Simulation summary

According to r2SCAN meta-GGA, Sr3AuIn3 (C2/m) has a product of resistivity and electron mean free path along the least favourable axis of 82.7 ×10⁻¹⁶ Ω m². According to r2SCAN meta-GGA, CaZrRuO6 (P-31c) has a nearest-neighbour Ru–O distance of 1.92 Å, a nearest-neighbour Zr–O distance of 2.09 Å and a nearest-neighbour Ca–O distance of 2.37 Å. At the HSE06 with spin–orbit coupling level, chalcopyrite ZnGeSb2 (I-42d) shows a σ_aa/τ at zero doping and T = 300 K of 0.00011 ×10¹⁸ per Ω m s, a σ_aa/τ at zero doping and T = 600 K of 0.041 ×10¹⁸ per Ω m s, a σ_aa/τ at zero doping and T = 900 K of 0.41 ×10¹⁸ per Ω m s, an undoped electrical conductivity over relaxation time along the c axis at 300 K of 0.00011 ×10¹⁸ per Ω m s, an undoped electrical conductivity over relaxation time along the c axis at 600 K of 0.041 ×10¹⁸ per Ω m s and an undoped electrical conductivity over relaxation time along the c axis at 900 K of 0.41 ×10¹⁸ per Ω m s. At the r2SCAN+rVV10 level, melt-quenched amorphous Ge34Te23Se43 (at.%) (remark: a learned potential made the glass) shows a harmonic lattice specific heat C_V at 100 K of 0.201 kJ/(kg K), a harmonic lattice specific heat C_V at 150 K of 0.237 kJ/(kg K), a harmonic lattice specific heat C_V at 200 K of 0.255 kJ/(kg K), a harmonic lattice specific heat C_V at 250 K of 0.264 kJ/(kg K), a harmonic lattice specific heat C_V at 300 K of 0.270 kJ/(kg K) and a harmonic lattice specific heat C_V at 400 K of 0.276 kJ/(kg K). At the r2SCAN+rVV10 level, Y6As2TeSe3 (C2/m) shows an Im ε_inter at ħω = 3 eV of 3.9 and an Im ε_inter at ħω = 5 eV of 8.2. At the r2SCAN+rVV10 level, B2 HoHg(100) grown on cubic Nb3Pt(100) shows a W_sep of 3.60 J/m², a shortest distance across the interface of 3.02 Å and an interfacial contact potential of -1.04 eV. According to PBEsol+DMFT, Co3Ag4Cu (P2/m) (ε_biax = +1% in the (001) plane) has a largest lasting magnetic moment of any d shell in the paramagnetic regime of 1.567 μ_B and a maximum short-time (τ = 0) d-shell moment of 1.826 μ_B. At the vdW-DF2 level, K4ZnSb2 (R-3m) (ε_biax = +2% in the (10-10) plane) shows a lowest ω_opt(Γ) (< 0 if imaginary) of 24.81 cm^-1. According to r2SCAN meta-GGA, the (10-10) surface plane of Y3PtAl3Ge2 (P-62m) (Y termination above Ge) has a work function Φ of 2.94 eV. At the r2SCAN meta-GGA level, ScZnAlGe2 (P3m1) shows a product of resistivity and electron mean free path along the least favourable axis of 65.9 ×10⁻¹⁶ Ω m². At the r2SCAN meta-GGA level, Na5PaS5 (C2/m) (absolute temperature 600 K) shows a cubic anharmonicity of the forces at classical thermal amplitudes as a percentage of the harmonic term of 30, a 4ph percentage of the scattering rate of heat-carrying modes of 18 and a percentage of lattice thermal conductivity from wave-like tunnelling of 19. According to r2SCAN meta-GGA, MgFe2PdO6 (R3) (temperature: 300) has a proportion of the scattering of heat-conducting phonons due to four-phonon processes at 300 K with the r²SCAN meta-GGA of 3.87 % and a phonon mean free path at 50% cumulative lattice thermal conductivity at 300 K (BTE, r2SCAN) of 57.5 nm. According to r2SCAN+rVV10, the (010) surface plane of Tb6CoTe2 (Pmc21) (Tb termination above Te) has a change in distance of the outermost Tb atoms from the slab midplane on relaxation of -0.28 Å. At the r2SCAN meta-GGA level, the (100) surface plane of LaRhSi (P213) (Si termination above La) shows a work function Φ of 3.41 eV. At the r2SCAN meta-GGA level, CaPt3In2 (P6/mmm) shows an unscreened plasma energy of the conduction electrons of 5.61 eV, a minimum Drude plasma frequency over polarization directions of 3.36 eV, an energy of the lowest-lying plasmon of 11.25 eV, a negative of the ratio of the real to the imaginary part of the permittivity at 633 nm of 0.57, a percentage of solar radiation absorbed by an opaque slab of 35 % and a luminous transmittance T_lum for a 10 nm thin film of 33 %. According to r2SCAN meta-GGA, Ti6CoSn2 (P-62m) has a largest on-site spin moment (sphere-integrated) of 0.85 μ_B. According to r2SCAN meta-GGA, Gd3AlO6 (Cmc21) has an enthalpy of formation of -3.64 eV/atom. At the r2SCAN meta-GGA level, LiScHfO4 (Imma) shows a hole effective mass along [100] of 2.1 m₀, a hole effective mass along the c axis of 4.1 m₀ and a m_h* (∥ b) of 5.9 m₀. At the r2SCAN meta-GGA level, Sc4Rh3Au (Pmmm) shows a bulk elastic modulus of 140 GPa. According to r2SCAN meta-GGA, Sc2Ni2Al (Immm) has a single-crystal elastic constant C11 of 195 GPa, a single-crystal elastic constant C12 of 78.0 GPa, a single-crystal elastic constant C13 of 96.5 GPa, a single-crystal elastic constant C22 of 228 GPa, a single-crystal elastic constant C23 of 66.2 GPa and a single-crystal elastic constant C33 of 159 GPa. At the HSE06 hybrid DFT level, MgMnIn4Se8 (R3m) shows a theoretical band gap of 0.34 eV. At the r2SCAN+rVV10 level, C7H7BF3KO (Pca21) shows a theoretical E_g (monolayer) of 4.18 eV and a theoretical minimum vertical band gap of the free-standing layer of 4.19 eV. At the r2SCAN meta-GGA level, the (100) surface plane of CaNiRuGe2 (I-4m2) (8.0 Å thick layer) shows an avg. NN distance r_NN of 2.489 Å, a slab thickness between the outermost nuclei of 6.442 Å and a smallest interatomic separation of 2.296 Å. According to r2SCAN+rVV10, Ba2Ca2Sb2Se (I4/mmm) has a density-of-states mass of conduction electrons of 0.36 m₀, a N_C (300 K) of 5.4e+18 cm⁻³, an energy difference between the first and second conduction bands of 0.69 eV, an effective mass of a hole (m*_h) of 0.57 m₀, a valence band DOS mass of 1.5 m₀ and an effective valence band density of states (300 K) of 4.7e+19 cm⁻³. According to r2SCAN+U, MnCr2AsO8 (Cmmm) has a modulus of the chromium nuclear quadrupole coupling e²Qq/h of 17.7 MHz, a highest NQR transition frequency for Cr of 9.68 MHz, a principal component of the electric field gradient at the arsenic site of 2.24 ×10²¹ V/m², an asymmetry parameter of the electric field gradient at As of 0.40, a modulus of the arsenic nuclear quadrupole coupling e²Qq/h of 16.8 MHz and a highest NQR transition frequency for As of 8.63 MHz. At the MACE-MPA-0 (machine-learned potential) level, ZrTaTi6 (Amm2) (remark: without LO-TO splitting) shows an ω_max(Γ) of 169 cm^-1. At the r2SCAN meta-GGA level, TaVRu (I4mm) shows a per-atom electron population of the occupied Ta(5d) states of 3.9, a DOS-weighted average of E − E_F over occupied Ta 5d states of -2.95 eV, a per-atom electron population of the occupied V(3d) states of 3.8, a DOS-weighted average of E − E_F over occupied V 3d states of -2.22 eV, a per-atom electron population of the occupied Ru(4d) states of 7.3 and a DOS-weighted average of E − E_F over occupied Ru 4d states of -3.49 eV. According to HSE06 hybrid DFT, Ta6CoC3S6 (C2/m) has a density of states within about 0.4 eV of the Fermi energy of 0.189 states/eV per atom, a spin polarisation in the vicinity of the Fermi level of -0.42 % and a largest on-site spin moment of 1.680 μ_B. According to DFT (PBEsol), InSe (I4/mmm) (-1% biaxial strain in the (110) plane) has an atomic volume of 23.9 A^3/atom. According to r2SCAN meta-GGA, BaIn5 (Cmmm) has an enthalpy of formation of -0.28 eV/atom. At the MS-B86bl level, hexagonal Pd2Ge (P-62m) (-3% biaxial strain in the (0001) plane) shows a theoretical band gap of 0.00 eV. According to MACE-MPA-0 (machine-learned potential), Se at the O position (4-fold site) in bridgmanite (MgSiO3) (site fraction 1/24) has a substitutional energy of 8.18 eV.